Computed values

r²SCAN gives Ru$_{2}$Pt [#187] a lowest optical phonon at the zone centre (negative if imaginary) of 63.24 cm⁻¹.

PBEsol gives MnTl12 [Im-3] a lowest optical phonon at the zone centre (negative if imaginary) of 24.48 cm⁻¹.

LDA gives Sr2Ca2As2S [I4/mmm] a lowest optical phonon at the zone centre (negative if imaginary) of -34.12 cm⁻¹.

r²SCAN predicts that MgAl$_{2}$SnO$_{6}$ [#146] (+0.5% biaxial strain in the (0001) plane) has a lowest optical phonon at the zone centre (negative if imaginary) of 222.6 cm⁻¹, a mean electronic relative permittivity of 3.412, a long-wavelength refractive index (mean over directions) of 1.847 and a birefringence (extraordinary less ordinary index) of -0.042.

r²SCAN gives Rh$_{3}$Pd$_{3}$Zn$_{3}$InGa$_{2}$ [#35] (at 4 GPa) a lowest optical phonon at the zone centre (negative if imaginary) of 65.20 cm⁻¹.

r²SCAN gives Sn$_{2}$Ge$_{5}$C [#35] (+1.6% biaxial strain in the (100) plane) a lowest optical phonon at the zone centre (negative if imaginary) of 69.09 cm⁻¹.

PBEsol gives Ta$_{2}$W$_{2}$Mo [#107] a lowest optical phonon at the zone centre (negative if imaginary) of 96.17 cm⁻¹, a resistivity from phonons at 300 K (in the basal plane) of 4.089 μΩ cm, a resistivity from phonons at 300 K (along c) of 5.631 μΩ cm, an electron-phonon coupling constant λ of 0.223 and an electrons' mean free path at 300 K of 19.76 nm.

HSE06 gives Nb$_{4}$CuGa [#97] a lowest optical phonon at the zone centre (negative if imaginary) of 99.43 cm⁻¹.

LDA predicts that Cs$_{2}$NaNbSe$_{4}$ [#121] has a lowest optical phonon at the zone centre (negative if imaginary) of 37.93 cm⁻¹.

PET-OMat-S (machine-learned potential) predicts that Sn$_{4}$STe$_{3}$ [#12] has a lowest optical phonon at the zone centre (negative if imaginary) of -46.99 cm⁻¹.

r²SCAN predicts that B$_{4}$N$_{2}$PAs [#160] (+2.4% uniaxial strain along [11-20]) has a lowest optical phonon at the zone centre (negative if imaginary) of 158.6 cm⁻¹.

PBEsol predicts that Nb$_{5}$VMo$_{2}$ [#5] (-4.5% uniaxial strain along [100], other dimensions held) has a lowest optical phonon at the zone centre (negative if imaginary) of 161.6 cm⁻¹.

PET-OMat-S (machine-learned potential) gives LuScAsTe [#160] a lowest optical phonon at the zone centre (negative if imaginary) of 101.8 cm⁻¹.

HSE06 gives TiNbMoCu [#216] (-0.5% biaxial strain in the (001) plane) a lowest optical phonon at the zone centre (negative if imaginary) of 174.6 cm⁻¹.

PET-MAD-S 1.6 (machine-learned potential) gives Al$_{5}$N$_{2}$P$_{3}$ [#160] a lowest optical phonon at the zone centre (negative if imaginary) of 82.70 cm⁻¹.

MACE-MPA-0 (machine-learned potential) predicts that manganese aluminium boride MAB phase (+3% biaxial strain in the (001) plane, other dimensions held) has a lowest optical phonon at the zone centre (negative if imaginary) of 166.1 cm⁻¹.

PBEsol gives Cd$_{3}$Sn$_{3}$S$_{2}$Se$_{4}$ [#164] (on the lattice of Pb3Sn3S2Se4) a lowest optical phonon at the zone centre (negative if imaginary) of -82.04 cm⁻¹.

rVV10 gives Sn$_{3}$SSe$_{3}$Te$_{2}$ [#156] (on the lattice of Zr3SSe3Te2) a lowest optical phonon at the zone centre (negative if imaginary) of 19.68 cm⁻¹.

PET-OMat-S (machine-learned potential) gives BaCaMn4As4 [Pm] (remark: not the ground state) a lowest optical phonon at the zone centre (negative if imaginary) of 65.81 cm⁻¹.

SevenNet-0 (machine-learned potential) gives Ba$_{2}$RuInO$_{6}$ [#225] (+1.5% biaxial strain in the (111) plane) (remark: not the ground state) a lowest optical phonon at the zone centre (negative if imaginary) of -61.81 cm⁻¹.

PET-OMat-S (machine-learned potential) gives Mg$_{2}$Zn$_{5}$S$_{7}$ [#160] a lowest optical phonon at the zone centre (negative if imaginary) of 34.82 cm⁻¹, a mean lattice thermal conductivity at 300 K of 13.90 W/(m K), a lattice thermal conductivity across the c axis at 300 K of 15.87 W/(m K), a lattice thermal conductivity along the c axis at 300 K of 9.964 W/(m K) and a mean lattice thermal conductivity at 300 K with a single isotope of each element of 14.44 W/(m K).

HSE06 predicts that Na2AcYS4 [P2/m] (at 6 GPa) has a lowest optical phonon at the zone centre (negative if imaginary) of 60.74 cm⁻¹.

WC gives NaLiAu$_{2}$F$_{8}$ [#12] (+3.6% biaxial strain in the (001) plane) a lowest optical phonon at the zone centre (negative if imaginary) of -76.38 cm⁻¹.

LDA gives BaMgBiH [#129] a lowest optical phonon at the zone centre (negative if imaginary) of 61.38 cm⁻¹.